First-principles data

With GGA-PBE, we obtain for cubic potassium tantalate (biaxial ε_∥ = +1.2%, (001) plane) a strain energy E_s of 4.893 meV per atom and a mean in-plane stress (negative in compression) of 5.191 GPa.